Compound; Symmetry; Method; Result
FeCuO₃; R3̄, #148; HSE06, harmonic; "vibrational entropy at 298 K by HSE06 82.0 J/(mol K); ratio of the lowest phonon gap's upper edge to its lower (1 if there is no gap) by HSE06 1; highest phonon at Γ without the LO shift by HSE06 645 cm⁻¹; most imaginary phonon (negative, or 0 if there is none) by HSE06 0 cm⁻¹; lowest optical phonon at Γ (negative if imaginary) by HSE06 189 cm⁻¹; mean phonon frequency by HSE06 370 cm⁻¹"
Pt₄Rh₂Ta; C2/m, #12; r2SCAN; "energy above hull 58 meV/atom; cohesive energy 6.38 eV/atom; states at Fermi level 0.90 per eV per atom; unenhanced Sommerfeld coefficient 14.91 mJ/(mol K²); density 18.38 g/cm³; formation energy with spin-orbit coupling -0.434 eV/atom"
Ti2(CN2)N2; Immm; PET-MAD, harmonic, at constant volume, on a structure that the potential relaxed and DFT didn't; harmonic heat capacity at 298 K by a learned potential 116.2 J/(mol K)
potassium beryllium phosphate (KBePO₄); Pna2₁, #33; r2SCAN; "isochoric heat capacity (50 K) 20.3 J/(mol K); isochoric heat capacity (100 K) 48.3 J/(mol K); isochoric heat capacity (200 K) 84.7 J/(mol K); isochoric heat capacity (298 K) 110.6 J/(mol K); isochoric heat capacity (600 K) 149.1 J/(mol K); isochoric heat capacity (1000 K) 163.8 J/(mol K)"